Calculated properties

With r²SCAN, we obtain for La$_{4}$Y$_{2}$Sb$_{3}$P (Amm2, orthorhombic) an E$_{f}$ of -1.27 eV atom⁻¹.
Calculations on Cu$_{3}$TaTeSe$_{3}$ (R3m, rhombohedral) with r2SCAN shifted to the HSE06 gap yield a calculated absorption edge offset above E$_{g}$ of 0.63 eV, a direct-transition absorption onset at α = 10 × 10⁴ cm⁻¹ of 2.99 eV, a direct absorption coefficient at 589 nm of 0.00 per μm and an ideal solar cell efficiency η (thickness L = 0.5 μm, direct absorption) of 5.2 %.
Calculations on Sr$_{4}$AsBiO (I4mm, tetragonal) (on the lattice of Sr4SbBiO) with r2SCAN+D3(BJ)-ATM (remark: without LO-TO splitting) yield a top zone-centre optical mode of 296 cm-1.
Calculations on C on O's site in Ba2Ga6O11 (Pnnm) (site 8h at 0.14 0.95 0.16) with r2SCAN with HSE06 band edges (remark: further charges may be stable) yield a number of unpaired electrons (q = +4) of 0.00, a number of unpaired electrons (q = +2) of 0.00, a number of unpaired electrons (q = 0) of 2, a number of unpaired electrons (q = -1) of 1 and a number of unpaired electrons (q = -2) of 0.00.
Calculations on Ba2TbReO6 (Fm-3m) with r²SCAN yield a 11 component of the elastic stiffness tensor in Voigt notation of 267 GPa, a 12 component of the elastic stiffness tensor in Voigt notation of 99.7 GPa and a 44 component of the elastic stiffness tensor in Voigt notation of 59.6 GPa.
With optB88-vdW, we obtain for a sodium-for-tin substitution in A15 Mo$_{3}$Sn (1 in 8) a N(E) within ~0.4 eV of E$_{F}$ of 0.571 states/eV per atom.
With r2SCAN+rVV10 with HSE06 band edges, we obtain for a MgBr$_{2}$/CdI$_{2}$ heterobilayer a band offset CBM(MgBr$_{2}$) − CBM(CdI$_{2}$) of 1.40 eV.
Calculations on KInBrCl (P4mm, tetragonal) with r2SCAN+rVV10 yield an in-plane (ab) hole effective mass of 0.29 m_0 and a hole effective mass along c of 0.54 m_0.